According to GGA-PBEsol, orthorhombic YRu₂GeC (space group Cmcm, #63) has an average DOS within approximately ±0.4 eV of the Fermi level of 0.604 states/eV per atom.
At the r²SCAN level, triclinic Sn₆As₂Se₃S (space group P1̄, #2) shows an average DOS within approximately ±0.4 eV of the Fermi level of 0.382 states/eV per atom.
According to r²SCAN, the neutral calcium self-interstitial (Caᵢ) in tetragonal CaIn₂Bi (space group P4/mmm, #123) (32-atom cell) has an average DOS within approximately ±0.4 eV of the Fermi level of 0.397 states/eV per atom.
At the HSE level, cubic GeAs₂ (space group Pa3̄, #205) shows an average DOS within approximately ±0.4 eV of the Fermi level of 0.276 states/eV per atom.
At the HSE12s level, tetragonal SrAuP (space group I4̄m2, #119) shows an average DOS within approximately ±0.4 eV of the Fermi level of 0.126 states/eV per atom.
According to PBEsol+SOC, cubic ScMnFe₄ (space group F4̄3m, #216) has an average DOS within approximately ±0.4 eV of the Fermi level of 1.156 states/eV per atom, a largest local magnetic moment (spin contribution) of 3.440 μ_B and a maximum absolute local orbital moment of 0.038 μ_B.
According to HSE, Au4InSn2 (space group Pbam) (remark: doubtful) has an average DOS within approximately ±0.4 eV of the Fermi level of 0.271 states/eV per atom.
At the PBEsol+U level, cerium incorporated on the zirconium sublattice (CeZr) in AlB2-type ZrB₂ (1 in 8) shows an average DOS within approximately ±0.4 eV of the Fermi level of 0.289 states/eV per atom.
At the r2SCAN+rVV10 level, orthorhombic BaSrNi₂Zn₂Si₄ (space group C222, #21) shows an average DOS within approximately ±0.4 eV of the Fermi level of 0.472 states/eV per atom.
At the HISS level, Mg4Au2Zn (space group R-3m) shows an average DOS within approximately ±0.4 eV of the Fermi level of 0.264 states/eV per atom.
According to GGA-PBEsol, hexagonal MnGa₂ (space group P6/mmm, #191) has an average DOS within approximately ±0.4 eV of the Fermi level of 0.718 states/eV per atom, a highest phonon frequency at q = 0 for the cell used in the calculation of 254.7 cm⁻¹ and a largest local magnetic moment (spin contribution) of 3.266 μ_B.
At the GGA-PBEsol level, a neutral titanium vacancy (VTi) (12-fold site) in tetragonal ordered Hf₀.₅Ti₁.₅Cu (space group P4mm, #99) (24-atom cell) shows an average DOS within approximately ±0.4 eV of the Fermi level of 0.896 states/eV per atom.
At the GGA-PBEsol level, cubic SrMoF₆ (space group Fm3̄m, #225) shows an average DOS within approximately ±0.4 eV of the Fermi level of 0.516 states/eV per atom, a spin polarization near EF of 100 % and a largest local magnetic moment (spin contribution) of 1.234 μ_B.
At the r²SCAN level, Pt substituting for Au (9-fold site) in BaAu3Si (space group I4mm) (1 in 15) shows an average DOS within approximately ±0.4 eV of the Fermi level of 0.400 states/eV per atom.
At the revTPSS level, ZrPd3 (space group Pm-3m) (remark: doubtful: the average over energy may be far from the value at the Fermi level itself, and can even change the other way) shows an average DOS within approximately ±0.4 eV of the Fermi level of 0.718 states/eV per atom.
At the vdW-DF level, a neutral Pt vacancy in Ti3PtSi4 (space group Pm) (32-atom cell) shows an average DOS within approximately ±0.4 eV of the Fermi level of 0.601 states/eV per atom.